First-principles data

r2SCAN predicts that PdFe in No. 129 has a unit-cell volume of 54.92 Å³, a number of atoms in the cell of 4 and a volume per atom of 13.73 Å³.
PBEsol predicts that calcite-type VBO3 in R-3c has a unit-cell volume (hexagonal axes, Z = 6) of 263.1 Å³.
PBEsol predicts that rock-salt GeS in Fm-3m has a unit-cell volume of 152.0 Å³ and a number of formula units Z of 4.
r2SCAN predicts that Al7Zn5La in No. 44 has a unit-cell volume of 437.8 Å³, a number of atoms in the cell of 26 and a volume per atom of 16.84 Å³.
PBEsol predicts that TiNH in No. 216 has a unit-cell volume (12 atoms) of 99.29 Å³.
r2SCAN predicts that TaSrN2 in No. 194 has a unit-cell volume of 104.9 Å³ and a number of formula units Z of 2.
PBEsol gives NbYO4 in No. 13 a unit-cell volume of 144.2 Å³, a number of atoms in the cell of 12 and a volume per atom of 12.01 Å³.
SevenNet-l3i5 (machine-learned potential) gives Hf5AlSiC3 in R3m a unit-cell volume (hexagonal axes, Z = 3) of 467.3 Å³ and a volume per atom of 15.58 Å³.
PBEsol predicts that PdNi4Co5Fe2 in No. 12 has a unit-cell volume of 262.6 Å³ and a number of atoms in the cell of 24.
PET-OMAD-S (machine-learned potential) predicts that rock-salt CaSe in Fm-3m has a unit-cell volume of 202.0 Å³, a number of atoms in the cell of 8 and a volume per atom of 25.25 Å³.
PET-OMAD-S (machine-learned potential) gives hexagonal TaSi2 a unit-cell volume of 128.8 Å³ and a number of atoms in the cell of 9.
r2SCAN predicts that Cu9K2S6 in No. 1 has a unit-cell volume (Z = 1) of 290.7 Å³.
LDA predicts that ZnO has a unit-cell volume of 45.46 Å³ and a number of formula units Z of 2.
r2SCAN+rVV10 predicts that NbAlInTe5 in No. 4 has a unit-cell volume (64 atoms) of 2120 Å³.
PET-OMat-S (machine-learned potential) gives HgCdTe2 in No. 123 a unit-cell volume of 115.7 Å³ and a number of formula units Z of 1.
LDA gives KTaO3 in Amm2 a unit-cell volume (10 atoms) of 123.4 Å³.